Computed values

Calculations on KSrBe2(BO3)2F (P63/m) with DFT-r2SCAN yield a unit cell volume (26 atoms) of 297.2 Å³ and a volume per atom of 11.43 Å³.
With PET-OMAD-S (machine-learned potential), we obtain for HfNi2Si2 (I4/mmm) a unit cell volume (Z = 2) of 132.6 Å³.
With PET-MAD-S 1.6 (machine-learned potential), we obtain for rhombohedral CsTaCl6 (R-3) a cell volume (hexagonal axes, Z = 3) of 776.5 Å³.
Calculations on trigonal Zn6SSe3Te2 (P3m1) with PW91 yield a cell volume (Z = 1) of 298.7 Å³.